Calculated properties

At the r²SCAN level, Na10Li18Si7O28 (space group P1) shows a net magnetic moment of 0.00 μB/formula unit.
According to r2SCAN+U, Rb2PdPu3O12 (space group R-3) has a net magnetic moment of 6.00 μB/formula unit.
At the r²SCAN level, Na2Au3Cd14 (space group R-3m) shows a net magnetic moment of 0.00 μB/formula unit.
At the WC level, Co4Ni3Pt3Cu2 (space group I4/mmm) (remark: another spin order may be lower) shows a net magnetic moment of 9.96 μB/formula unit.
At the r²SCAN level, Lu2Mo2Ni15 (space group R-3m) shows a net magnetic moment of 5.27 μB/formula unit.
At the r²SCAN level, Cu2MnO4 (space group Pmmn) shows a net magnetic moment of 0.00 μB/formula unit.
At the r²SCAN level, TlPbF6 (space group Amm2) shows a net magnetic moment of 0.00 μB/formula unit.
At the r2SCAN+U level, Tl2Cd3PuF12 (space group R-3m) shows a net magnetic moment of 4.00 μB/formula unit.
According to HSE, TiAu3Zn3 (space group R-3) (remark: another spin order may be lower) has a net magnetic moment of 1.11 μB/formula unit.
According to r²SCAN, trigonal K2GeF6 has a net magnetic moment of 0.00 μB/formula unit.
At the HSE level, CuAu-ordered InGaP2 (space group P-4m2) shows a net magnetic moment of 0.00 μB/formula unit.
At the r2SCAN+rVV10 level, NbSe2 (space group P-62c) (remark: the magnetic order is undecided) shows a net magnetic moment of 0.9 μB/formula unit.
At the r²SCAN level, Mn2Cr3O12 (space group P21/c) shows a net magnetic moment of 0.00 μB/formula unit.
At the r²SCAN level, ScPd5As (space group P4/mmm) shows a net magnetic moment of 0.00 μB/formula unit.
At the DFT-LDA level, TaNbTiVO8 (space group Cm) (remark: another spin order may be lower) shows a net magnetic moment of 2.35 μB/formula unit.
At the r2SCAN+U level, Mn3SiO4F2 (space group Pnma) shows a net magnetic moment of 0.00 μB/formula unit.
At the r²SCAN level, NaCaSi2 (space group Cmcm) shows a net magnetic moment of 0.00 μB/formula unit.
According to r2SCAN+rVV10, CoTa3S6 (space group P6322) has a net magnetic moment of 0.00 μB/formula unit.
At the GGA-PBEsol level, Mg4TiAg5 (space group P4/mmm) (remark: another spin order may be lower) shows a net magnetic moment of 1.02 μB/formula unit.
According to HSE, Na6Cd9TiSn2O18 (space group C2) has a net magnetic moment of 0.00 μB/formula unit.
At the r²SCAN level, trigonal K3NaCr2O8 shows a net magnetic moment of 0.00 μB/formula unit.
At the r²SCAN level, Ir4PtBe16Ge3 (space group P-43m) shows a net magnetic moment of 0.00 μB/formula unit.
According to HSE06+D3, In3SeCl7 (space group P3m1) has a net magnetic moment of 0.00 μB/formula unit.
At the r²SCAN level, Gd3Ni6Si2 (space group Im-3m) shows a net magnetic moment of 0.00 μB/formula unit.
According to r2SCAN+U, MoPO4 (space group Cmcm) has a net magnetic moment of 0.00 μB/formula unit.
According to r2SCAN+U, Co36O37 (space group Cm) has a net magnetic moment of 110.00 μB/formula unit.
At the GGA-PBE level, CrFeZnTl (space group P4mm) (remark: not the ground state) shows a net magnetic moment of 5.56 μB/formula unit.
According to r²SCAN, glaserite-type K3ScV2O8 has a net magnetic moment of 0.00 μB/formula unit.
At the r²SCAN level, MgHf2N3 (space group P63/mmc) shows a net magnetic moment of 0.00 μB/formula unit.
At the r²SCAN level, Lu2Ir5InB2 (space group Cmmm) shows a net magnetic moment of 0.00 μB/formula unit.
According to r2SCAN+rVV10, CsCl2F (space group P4/mmm) has a net magnetic moment of 0.00 μB/formula unit.
At the WC level, RuNi7 (space group Fm-3m) shows a net magnetic moment of 4.70 μB/formula unit.